Formula & Symmetry & Theory & Cell volume V [Å³] & Number of atoms in the cell \\
\hline
NiPdGe & P$\bar{6}$2m, #189 & r2SCAN & 120.3 & 9 \\